Compound	Space group	Theory	Principal EFG component V<sub>zz</sub> at the P site [×10²¹ V/m²]	η<sub>Q</sub>(P)
TlBaPSe4	P21/m	r2SCAN+rVV10	1.13	0.49